DFT results

Compound, Space group, Case, Method, Result
In1 Pd3, "Pm-3m, No. 221", "Fe(Pd), 1 of 24 replaced", GGA-PBEsol, N(E) within ~0.4 eV of EF 0.688 states/eV per atom; electron spin polarization in an energy window around EF -14.70 %; net magnetic moment of the simulation cell (spin only) 4.662 μB; largest local spin magnetic moment μ_spin 3.306 μB
Sc5Si3, P63/mcm, "Rh substituting for Sc (8-fold site), 1 in 20", r²SCAN, N(E) within ~0.4 eV of EF 0.615 states/eV per atom